Calculated properties

We ran HSE12s+SOC on Nb$_2$Ir$_3$Ru$_3$ [P-3m1, no. 164] and found that its cell volume (16 atoms) is 229.4 Å³.
When AgVF6 [C2/m] is calculated with DFT (r2SCAN), the cell volume is 230.4 Å³ and the number of atoms in the cell is 16.
When Ga$_3$SbSTe$_5$ [R3m, no. 160] is calculated with r2SCAN+D3(BJ), the cell volume (hexagonal axes) is 798.9 Å³ and the number of formula units Z is 3.
When BaSr$_2$MgAg$_2$ [I4mm, no. 107] is calculated with r2SCAN+SOC, the cell volume (24 atoms) is 802.5 Å³ and the volume per atom is 33.44 Å³.